{"compound": "Sc4TiNi5", "space_group": "P4/mmm", "method": "DFT (r2SCAN)", "H2 mass uptake (step 1) [%]": 0.69}